First-principles data

Crystal & Space group & Functional & Remark & Result \\
\hline
cubic YPt$_2$(110)/cubic Ge(110) junction & - & r2SCAN+rVV10 & this method failed a lab check: work of separation & work of separation 2.48 J/m² \\
Sc$_2$Te$_4$Zr & C2/m, #12 & r2SCAN+rVV10 & - & interband ε2 (0.5 eV) 30; interband ε2 (0.75 eV) 21; interband ε2 (1 eV) 15; interband ε2 (1.25 eV) 10; interband ε2 (1.5 eV) 7.4; interband ε2 (2 eV) 7.4 \\
Co$_4$Pd$_3$ & I4/mmm, #139 & r2SCAN meta-GGA & - & interband ε2 (3 eV) 11; interband ε2 (5 eV) 4.8 \\
AlBiCdTe & R3m, #160 & r2SCAN+SOC & The undoped crystal's own electrons and holes change the coefficient by 10 μV/K or more up to 10¹⁸ per cm³ at 300 K, up to 10¹⁹ at 600 K and up to 10¹⁹ at 900 K, and the second set's often at heavier doping and lower temperature too. Those values, of which some even have their sign reversed, hang on the gap, and on giving electrons and holes the same relaxation time. r2SCAN can close a real gap. HSE06 gives these bands a gap of 0.08 eV & undoped Seebeck coefficient (300 K) -31 μV/K; undoped Seebeck coefficient (600 K) -44 μV/K; undoped Seebeck coefficient (900 K) -52 μV/K \\